DFT results

We ran HSEsol on LiBaF3 (lithium barium fluoride) (space group Pm-3m) and found that its static dielectric constant is 13.7. Experiment gives LiBaF3 (Pm-3m) a static permittivity of 11.71 (cubic).
We ran r2SCAN+U, with HSE06's ε∞ on Mg4O5V (space group I4/m) and found that its static dielectric constant is 9.5.
When Ga2SiSe (space group I-42d) (+0.5% biaxial strain in the (100) plane) is calculated with DFT-PBEsol (remark: doubtful), the static dielectric constant is 16.5.
When C2H6KN4O4P (space group Fdd2) is calculated with r2SCAN and r2SCAN+rVV10, the static dielectric constant is 5.2.
When monoclinic calcium gallate is calculated with DFT-r2SCAN, the static dielectric constant is 10.5. When CaGa2O4 (phase not stated) is measured, the static permittivity is 10.6 (ceramic, at microwave frequency, sintered at 1275 C).
We ran DFT-r2SCAN on Li10O10PbSi2 (space group C2/m) and found that its static dielectric constant is 11.4.
We ran DFT-r2SCAN on CdB2TiO6 (space group R-3) and found that its static dielectric constant is 15.5.
When MgHg2Se2S (space group Cmc21) is calculated with r2SCAN and r2SCAN+rVV10, the static dielectric constant is 14.1.
We ran HSEsol on BeO2Zn (space group Pna2_1) and found that its static dielectric constant is 8.0.
When Pb(OH)I (lead hydroxyiodide) (space group Pnma) is calculated with DFT-r2SCAN, the static dielectric constant is 25.2.
When HfOSe (space group P2_13) is calculated with DFT-r2SCAN, the static dielectric constant is 16.9.
We ran DFT-PBEsol on NaIrS2 (space group R3m) (remark: doubtful) and found that its static dielectric constant is 13.5.